We ran r²SCAN on La5Pb3C in P63/mcm and found that its states at Fermi level with spin-orbit coupling is 0.90 per eV per atom.

We ran PBEsol on CsI2 in C2/m (+2.25% [010]/[100] shear strain) and found that its lowest optical phonon at the zone centre (negative if imaginary) is 11.83 cm⁻¹, its mean electronic relative permittivity is 4.610 and its long-wavelength refractive index (mean over directions) is 2.147.

When Zn on In's site next to Zn on In's site in bixbyite In2O3 in Ia-3 is calculated with PBE0 (remark: the host may rearrange around Zn_In–Zn_In(+2); the host may rearrange around Zn_In(+1)), the binding energy (positive if they attract) (Zn_In(+1) + Zn_In(+1) → Zn_In–Zn_In(+2)) is 1.02 eV.

When Mn2RhPt in I4/mmm is calculated with r²SCAN, the permittivity at 633 nm (ε1) is 16 and the permittivity at 633 nm (ε2) is 40.

We ran HSE06 on the (11-21) surface of CaMn2As2 in P-3m1 (Mn termination above As, from the bulk band edges) and found that its surface electron affinity is 3.6 eV.

We ran r²SCAN on MgIr2Al2 in P4/mbm and found that its interband ε2 (0.5 eV) is 45, its interband ε2 (0.75 eV) is 29, its interband ε2 (1 eV) is 21, its interband ε2 (1.25 eV) is 30, its interband ε2 (1.5 eV) is 19 and its interband ε2 (2 eV) is 15.

When CoFeTiB glass (atomic ratio Co:Fe:Ti:B = 55:25:10:10) is calculated with r²SCAN (remark: a learned potential made the glass), the density is 7.79 g/cm³.

We ran r2SCAN+rVV10 on Tl2TcI2Br4 in C2/m and found that its magnetic moment is 0.0 μB/atom.

When Hf4NiN2 in Cmcm is calculated with r²SCAN, the volume is 14 Å³/atom.

We ran DD-RSH-CAM on antisite Te on the Zn sublattice in zinc telluride in F-43m and found that its transition level above valence band (-1/-2) is 1.71 eV and its transition level below conduction band (-1/-2) is 1.09 eV.

When WMoSi2C4 in P3m1 is calculated with SCAN (remark: doubtful: it includes the strain energy of another functional's geometry), the formation energy is 0.2 eV/atom.

We ran r²SCAN on ScFe3Co8Ga4 in R-3m and found that its states at the Fermi level per eV per atom of its element (Sc 3d) is 0.24, its states at the Fermi level per eV per atom of its element (Fe 3d) is 0.17, its states at the Fermi level per eV per atom of its element (Co 3d) is 0.54, its states at the Fermi level per eV per atom of its element (Ga 4s) is 0.031 and its states at the Fermi level per eV per atom of its element (Ga 4p) is 0.22.

When ScNi9Ge2 in P4/mmm is calculated with r²SCAN, the magnetisation is 0.080 T and the spin polarisation at Fermi level is -57 %.

When Ra2SrF6 in Immm is calculated with r²SCAN, the electron mass (along a) is 0.45 m_e, the electron mass (along c) is 0.46 m_e and the electron mass (along b) is 0.48 m_e.

When Al on Zn's site in ZnBeTe2 in Pmn21 (in the growth that favours it most) is calculated with r2SCAN+rVV10 with HSE06 band edges, the formation energy with Fermi level at valence band top (charge +1) is -0.72 eV, the formation energy with Fermi level at valence band top (charge 0) is 1.65 eV and the formation energy with Fermi level at valence band top (charge -1) is 3.71 eV.

When Nb2VFe in P4/mmm is calculated with r²SCAN, the states at the Fermi level per eV per atom of its element (Nb 4d) is 0.57, the states at the Fermi level per eV per atom of its element (V 3d) is 1.13 and the states at the Fermi level per eV per atom of its element (Fe 3d) is 0.80.